BaTeS2 (P4mm, no. 99)
functional: PET-MAD-S 1.6 (machine-learned potential)
cell volume (4 atoms): 114.5 Å³

HfTiNiSi2 (Pmc21)
functional: DFT (PBEsol)
unit-cell volume (10 atoms): 144.5 Å³

K3Pt2H8 (P4/mmm, no. 123)
functional: r²SCAN+rVV10
unit cell volume: 198.9 Å³
number of formula units Z: 1

CuCo5 (P-62m)
functional: EAM (force field)
unit cell volume: 67.37 Å³
number of atoms in the cell: 6